1. Sr2CaP2 (space group Ibam), P vacancy, in the growth that favours it most: r²SCAN+rVV10 with HSE06 band edges formation energy with Fermi level at valence band top (charge +3) -0.66 eV, formation energy with Fermi level at valence band top (charge +2) -0.87 eV, formation energy with Fermi level at valence band top (charge +1) -0.12 eV, formation energy with Fermi level at valence band top (charge 0) 1.43 eV, formation energy with Fermi level at valence band top (charge -1) 3.93 eV
2. TiSn9O20 (space group C2/m), Ti vacancy: HSE06 transition level above valence band (0/-1) 1.96 eV, transition level below conduction band (0/-1) 1.31 eV, transition level above valence band (-1/-3) 2.00 eV, transition level below conduction band (-1/-3) 1.27 eV, transition level above valence band (-3/-4) 2.22 eV, transition level below conduction band (-3/-4) 1.05 eV
3. La1 Ru2 Y1 Zn1 (space group Imm2): r²SCAN interband ε2 (0.5 eV) 50, interband ε2 (0.75 eV) 41, interband ε2 (1 eV) 46, interband ε2 (1.25 eV) 27, interband ε2 (1.5 eV) 23, interband ε2 (2 eV) 19
4. beta-plumbous fluoride: r²SCAN+D3 energy of formation -2.56 eV per atom [lab value: formation enthalpy -675.99 kJ/mol, or -2.3354 eV/atom (β, 298.15 K)]